Simulation summary

1. LiCuF2 (space group P63/mmc): PET-MAD-S 1.6 (machine-learned potential) unit cell volume 75.45 Å³, number of formula units Z 2
2. V4Mo3Mn (space group P4/mmm): SevenNet-0 (machine-learned potential) unit cell volume 110.7 Å³, number of formula units Z 1